MS-B86bl run on Ir2HgGa [P42/mmc] finished: formation energy = 0.18 eV/atom
DFT (r2SCAN) run on Sr2CoRuFe2Si4 [C222] finished: formation energy = -0.38 eV/atom
DFT (r2SCAN) run on CaIrGaSn [Amm2] finished: formation energy = -0.64 eV/atom
r2SCANh run on Ag2HgSnTeSe3 [P1] finished: formation energy = -0.30 eV/atom
DFT (r2SCAN) run on EuMg5 [Cmmm] (remark: not the ground state) finished: formation energy = -0.02 eV/atom
DFT (r2SCAN) run on SrO [Pm-3m] finished: formation energy = -2.60 eV/atom; vs experiment: SrO (NaCl type, Fm-3m): formation enthalpy = -592 kJ/mol (298 K)
DFT (r2SCAN) run on Ti3Al4C6 [R-3m] finished: formation energy = -0.50 eV/atom
DFT (r2SCAN) run on Sr3Sc2In9 [Immm] finished: formation energy = -0.51 eV/atom